Within r2SCAN meta-GGA, a random alloy of Ba2Ta11Nb4O32 (space group R-3) is found to have a mean magnitude of ms(Nb) inside atomic spheres of 0.10 Bohr magnetons.

Within r2SCAN meta-GGA, a randomly mixed alloy of Sc₀.₇Ti₂.₃InN (space group Pm3̄m, no. 221) is found to have a mean magnitude of ms(Ti) inside atomic spheres of 0.37 Bohr magnetons.